Calculated properties

At the r2SCAN+rVV10 level, LaLiFr2Br6 (space group No. 225) shows a ΔE(VB1–VB2) of 0.00 eV.
According to r2SCAN+rVV10, TbNdCs2Te4 (space group No. 164) has a ΔE(VB1–VB2) of 0.00 eV.
According to r2SCAN+rVV10, Hg2MgS3 (space group No. 44) has a ΔE(VB1–VB2) of 0.01 eV.
According to DFT (r2SCAN), Ga3YCaO7 (space group No. 35) has a ΔE(VB1–VB2) of 0.00 eV.
At the r2SCAN+rVV10 level, C7H8N2O3S (space group No. 2) shows a ΔE(VB1–VB2) of 0.34 eV.
At the r2SCAN+rVV10 level, C22H24N2O18 (space group No. 2) shows a ΔE(VB1–VB2) of 0.01 eV.
At the r2SCAN+rVV10 level, C10H10N8 (space group P21/c) shows a ΔE(VB1–VB2) of 0.00 eV.
According to DFT (r2SCAN), Rb2CeAc2O6 (space group C2/m) has a ΔE(VB1–VB2) of 0.04 eV.
At the DFT (r2SCAN) level, schuetteite (basic mercury(II) sulfate) (space group No. 144) shows a ΔE(VB1–VB2) of 0.01 eV.
At the DFT (r2SCAN) level, SrCa2TeO6 (space group R-3) shows a ΔE(VB1–VB2) of 0.00 eV.
According to r2SCAN+rVV10, AuCdRbS2 (space group No. 13) has a ΔE(VB1–VB2) of 0.29 eV.
According to DFT (r2SCAN), La2SiO5 (space group C2/c) has a ΔE(VB1–VB2) of 0.00 eV.
At the r2SCAN+rVV10 level, C6H14Bi2I8N2O4S2 (space group P21) shows a ΔE(VB1–VB2) of 0.00 eV.
According to DFT (r2SCAN), NaBaClF2 (space group P4mm) has a ΔE(VB1–VB2) of 0.00 eV.
According to DFT (r2SCAN), RhPtLiO4 (space group No. 74) has a ΔE(VB1–VB2) of 0.00 eV.
According to r2SCAN+rVV10, YTb2Na3Te6 (space group No. 12) has a ΔE(VB1–VB2) of 0.00 eV.
At the DFT (r2SCAN) level, TbEr(PO4)2 (space group I-4m2) shows a ΔE(VB1–VB2) of 0.05 eV.
At the DFT (r2SCAN) level, HoMoO4Cl (space group C2/m) shows a ΔE(VB1–VB2) of 0.24 eV.
At the r2SCAN+rVV10 level, HgGeSe (space group No. 31) shows a ΔE(VB1–VB2) of 0.13 eV.
According to r2SCAN+rVV10, ordered Sr0.5Ca0.5Te (space group No. 123) has a ΔE(VB1–VB2) of 0.00 eV.
According to DFT (r2SCAN), ZnSiTeO6 (space group P-31c) has a ΔE(VB1–VB2) of 0.00 eV.
At the r2SCAN+rVV10 level, Ho4RuBr5 (space group P42/nnm) shows a ΔE(VB1–VB2) of 0.01 eV.
According to r2SCAN+rVV10, yttrium sesquibromide (Y2Br3) (space group No. 12) has a ΔE(VB1–VB2) of 0.22 eV.
According to r2SCAN+rVV10, K2ScSbTe4 (space group P2/m) has a ΔE(VB1–VB2) of 0.31 eV.
At the DFT (r2SCAN) level, Ta2SrBa3O9 (space group No. 194) shows a ΔE(VB1–VB2) of 0.00 eV.
According to r2SCAN+rVV10, Ra2AsBr (space group R-3m) has a ΔE(VB1–VB2) of 0.00 eV.
At the DFT (r2SCAN) level, Re3Ba5O15Cl (space group No. 185) shows a ΔE(VB1–VB2) of 0.00 eV.
At the DFT (r2SCAN) level, tellurium(IV) oxide (TeO2) (space group No. 5) shows a ΔE(VB1–VB2) of 0.27 eV.
According to DFT (r2SCAN), ReCsO2Cl4 (space group No. 14) has a ΔE(VB1–VB2) of 0.00 eV.
According to r2SCAN+rVV10, TlGeICl2 (space group Cm) has a ΔE(VB1–VB2) of 2.11 eV.
At the r2SCAN+rVV10 level, LuK3Cl6 (space group No. 148) shows a ΔE(VB1–VB2) of 0.01 eV.
According to r2SCAN+U, RhCoZnO4 (space group No. 74) has a ΔE(VB1–VB2) of 0.17 eV.